Simulation summary

Task: estimate the r2SCAN+SOC result for the neutral Ca vacancy in Ba2CaAu [P4/mmm, #123] (supercell of 32 atoms).
Answer: density of electronic states g(E) within roughly 0.4 eV on either side of the Fermi level 1.004 states/eV per atom

Task: estimate the BLYP result for Sc substituting for V (site 2 of 2) in WV2IrO8 [Imm2] (1 in 6).
Answer: density of electronic states g(E) within roughly 0.4 eV on either side of the Fermi level 0.330 states/eV per atom, degree of spin polarisation around E_F 71.52 %, M_tot per cell 6.571 μB and largest single-site spin moment (m_max) 1.562 μB

Q: What does DFT-HSE06 give for KTlTe5 [Cm, #8]?
A: The density of electronic states g(E) within roughly 0.4 eV on either side of the Fermi level is 0.068 states/eV per atom.

Q: What does DFT-r2SCAN give for a neutral Te vacancy in Hf2BTe [R-3m] (28-atom cell)?
A: The density of electronic states g(E) within roughly 0.4 eV on either side of the Fermi level is 0.385 states/eV per atom.